BaSiO3(001) on AlInP2(001) [zincblende (100)]; r2SCAN+rVV10; work of separation: 0.857 J/m²; shortest distance across: 2.15 Å; interface dipole: -1.87 eV
In0.875Al0.125As/Al0.625Ga0.375Sb on GaSb(001); HSE06 with spin–orbit coupling; electron barrier from the first layer into the second: 1.236 eV; hole barrier from the first layer into the second: -0.383 eV; theoretical first layer's gap: 0.448 eV; theoretical second layer's gap: 1.302 eV
Cu6MoZn (space group P4/mmm, no. 123); HSE06; volume: 13 Å³/atom
W2(PO4)3 (space group P21/c); HSE06; theoretical least direct gap: 1.41 eV
CoFe3 (space group I4/mmm, no. 139); r2SCAN with spin–orbit coupling; orbital moments (spins along c, Co): 0.068 μB; orbital moments (spins along a, Co): 0.066 μB
KTlBeCl4 (space group P21/m); r2SCAN+rVV10; mean electron mass: 2.10 m_e
AsK2O8PSr2 (space group Amm2, no. 38); MACE-MPA-0 (machine-learned potential); lowest optical phonon at the zone centre (negative if imaginary): 50.48 cm⁻¹
CdCs2HfS4 (space group Fddd, no. 70); r2SCAN+rVV10 shifted to the HSE06 gap; refractive index at long wavelengths: 2.00; electronic permittivity: 4.00; refractive index at 589 nm: 2.07; birefringence at long wavelengths: 0.084; birefringence at 589 nm: 0.094; Abbe number: 19
Ac6NpO12 (space group R-3, no. 148); r2SCAN+U; nearest neighbours (Np–O): 2.10 Å; nearest neighbours (Ac–O): 2.44 Å
AgMg5Rh (space group P4/mmm, no. 123); r²SCAN; bulk modulus: 60 GPa
6H-Ba3Ir2O9Sm; r²SCAN (remark: 4f moments left out); largest atomic moment: 0.16 μB; magnetisation: 0.00 T; size of the spin polarisation at Fermi level: 0.00 %; lead of parallel spins over the best other order: -7 meV per magnetic atom
Cl6In2Pa (space group P21/c, no. 14); HSE06; theoretical least direct gap: 3.29 eV
PtRh (space group R-3m, no. 166); r²SCAN; colour CIELAB (L*): 92; colour CIELAB (a*): 0.00; colour CIELAB (b*): 3; colour CIELAB (C*): 3
Au3Pd3Te8 (space group R-3m, no. 166); r2SCAN+rVV10; mean Bader charge (Pd): -0.12 e; mean Bader charge (Au): -0.30 e; mean Bader charge (Te): 0.16 e
CuTaVS4 (space group Imma); r²SCAN; mean Bader charge (Cu): 0.61 e; mean Bader charge (Ta): 2.10 e; mean Bader charge (V): 1.44 e; mean Bader charge (S): -1.04 e
Hf2Ge(211) on AlNbO4(001); r2SCAN+rVV10; shortest distance across: 2.06 Å; interface dipole: 0.57 eV
BaP10 (space group Cmc21, no. 36); r²SCAN; energy above hull: 0.0 meV/atom; cohesive energy: 3.61 eV/atom; density: 2.94 g/cm³
CuHfMgNi (space group F-43m, no. 216); r²SCAN; states at Fermi level with spin-orbit coupling: 0.62 per eV per atom; cohesive energy with spin-orbit coupling: 4.27 eV/atom
As2FeMn (space group C2/m, no. 12); r²SCAN; largest atomic moment: 3.64 μB; magnetisation: 1.06 T; size of the spin polarisation at Fermi level: 27 %; lead of parallel spins over the best other order: 9 meV per magnetic atom
PaRuP (space group P-6m2); r²SCAN; interband ε2 (0.5 eV): 67; interband ε2 (0.75 eV): 42; interband ε2 (1 eV): 24; interband ε2 (1.25 eV): 27; interband ε2 (1.5 eV): 20; interband ε2 (2 eV): 30
CaGa2O4 (space group Pna21, no. 33), oxygen interstitial (O_i); HSE06 (remark: further charges may be stable); transition level above valence band (+2/+1): 0.17 eV; transition level below conduction band (+2/+1): 4.70 eV; transition level above valence band (+1/0): 1.08 eV; transition level below conduction band (+1/0): 3.79 eV; transition level above valence band (0/-2): 3.00 eV; transition level below conduction band (0/-2): 1.87 eV
HMnO7P2 (space group P21/c, no. 14); r2SCAN+U; elastic constant (C44): 43.3 GPa; elastic constant (C55): 32.7 GPa; elastic constant (C66): 37.5 GPa; elastic constant (C15): -4.2 GPa; elastic constant (C25): 3.4 GPa; elastic constant (C35): -1.5 GPa
CsI4 (space group P21/c), (001) surface, ending in CsI over I, from the bulk band edges; r2SCAN+rVV10; surface ionization energy: 5.5 eV
Ba3Mg7Sn4 (space group C2/m, no. 12); r²SCAN; volume: 29 Å³/atom